{"formula": "Mg2CoN2", "sg": "C2/m", "xc": "r2SCAN shifted to the HSE06 gap", "computed onset above band gap [eV]": 0.15, "onset of direct absorption at 10 per μm [eV]": 2.52, "direct absorption at 589 nm [per μm]": 0.00, "efficiency of an ideal solar cell 0.5 μm thick by direct absorption [%]": 14.1}